| crystal | symmetry | functional | daylight through a 10 nm film [%] | width of hyperbolic range [eV] | mean interband ε2 from 800 to 2500 nm |
|---|---|---|---|---|---|
| Ba2PdPaO6 | P4/mmm | r2SCAN | 88 | 0.89 | 3.4 |
| Sr<sub>2</sub>LaN<sub>2</sub> | R-3m | r²SCAN+rVV10 | 60 | 0.58 | 1.0 |
| NH<sub>4</sub>AgCl<sub>3</sub> | P-4m2 | r2SCAN | 90 | 0.00 | 4.4 |
| Y<sub>4</sub>PNS<sub>2</sub> | P2/m | r2SCAN | 80 | 0.00 | 13 |
| α-NaHg | - | r2SCAN | 72 | 0.00 | 31 |
| La<sub>3</sub>Se<sub>5</sub> | P6<sub>3</sub>/mcm | r²SCAN+rVV10 | 74 | 1.27 | 0.08 |
| Ra<sub>4</sub>PoI<sub>5</sub> | Immm | r²SCAN+rVV10 | 95 | 0.51 | 2.4 |
| SrLaY<sub>2</sub>Se<sub>4</sub> | P2/m | r²SCAN+rVV10 | 80 | 0.00 | 7.5 |